{"formula": "WNi3", "sg": "Pm-3m", "xc": "HISS", "unit cell volume [Å³]": 46.26, "number of formula units Z": 1}
{"formula": "BaPtNiAl5", "sg": "Imm2", "xc": "r2SCAN", "conventional cell volume (Z = 2) [Å³]": 307.1}
{"formula": "KH", "sg": "Fm-3m", "xc": "PBEsol", "unit cell volume [Å³]": 173.2, "number of formula units Z": 4, "volume per atom [Å³]": 21.65}
{"formula": "Ni3Ge", "sg": "P63/mmc", "xc": "r2SCAN", "unit-cell volume (Z = 2) [Å³]": 88.24, "volume per atom [Å³]": 11.03}
{"formula": "RbLiBr2", "sg": "P4/nmm", "xc": "PET-MAD-S 1.6 (machine-learned potential)", "unit cell volume [Å³]": 248.2, "number of formula units Z": 2, "volume per atom [Å³]": 31.03}
{"formula": "La2BiO3", "sg": "C2/m", "xc": "PBEsol", "conventional cell volume [Å³]": 267.6, "number of atoms in the cell": 12}
{"formula": "tin", "sg": "C2/m", "xc": "r2SCAN", "unit-cell volume [Å³]": 1384, "number of atoms in the cell": 40}
{"formula": "Bi6Cr2O15", "sg": "Ccc2", "xc": "HSE06", "unit-cell volume [Å³]": 1517, "number of atoms in the cell": 92, "volume per atom [Å³]": 16.49}